Calculated properties

monoclinic Ga11CsSb12 (C2, no. 5)
functional: r2SCAN+rVV10
net moment per formula unit: 0.00 μB